crystal & space group & functional & volume [Å³ per atom] \\
\hline
tetragonal LaCoAs & No. 109 & SevenNet-l3i5 (machine-learned potential) & 20.7 \\